{"compound": "B2 MnZn", "space_group": "Pm-3m", "method": "r2SCAN+SOC", "orbital moments (spins along a, Mn) [μB]": 0.002}
{"compound": "MnNbTe4", "space_group": "P2/m", "method": "r2SCAN+SOC", "orbital moments (spins along b, Nb) [μB]": -0.028}